Calculated properties

According to MACE-MPA-0 (machine-learned potential), CaAgSbO₄ (I4̄) (remark: doubtful: it relaxed to a cell whose proportions differ from the given one's by over 8%) has a unit-cell volume of 291.8 Å³ and a number of atoms in the cell of 14.
According to DFT-PBE, Zr₂CuAl (Fm3̄m) has a unit-cell volume of 296.8 Å³ and a number of formula units Z of 4.
According to MACE-MPA-0 (machine-learned potential), Heusler NbNi₂Ga (Fm3̄m) has a cell volume V of 215.6 Å³ and a number of atoms in the cell of 16.
At the r²SCAN0 level, Cs₆Lu₈O₁₂(O₂)₃ (P1̄) shows a volume of the unit cell (Z = 1) of 577.9 Å³ and a volume per atom of 18.06 Å³.
According to DFT-PBEsol, LiInSeS (I2₁2₁2₁) has a unit cell volume (16 atoms) of 384.0 Å³.
At the SevenNet-0 (machine-learned potential) level, NiPt₃GeSi₃ (Pm) shows a cell volume of 119.3 Å³ and a number of atoms in the cell of 8.
According to DFT-PBEsol, InGaAs₂O₈ (C2) (remark: doubtful: two programs disagree under PBEsol) has a unit cell volume (24 atoms) of 373.0 Å³.
At the DFT-PBEsol level, Zr₃Co₄Ge₄ (Immm) shows a cell volume (Z = 2) of 319.3 Å³ and a volume per atom of 14.52 Å³.
According to DFT (r2SCAN), Fr4NpF10 (I4/m) has a unit cell volume of 745.2 Å³ and a number of atoms in the cell of 30.
At the rVV10 level, C₄₂H₂₄N₁₆Te₂ (P1̄) shows a cell volume (Z = 1) of 999.0 Å³.
According to TM, Cr₆PdGa (Pm3̄) has a unit cell volume of 95.40 Å³ and a number of atoms in the cell of 8.
According to rVV10, C₁₀H₁₀Fe (P2₁/c) has a volume of the conventional unit cell (Z = 2) of 368.9 Å³.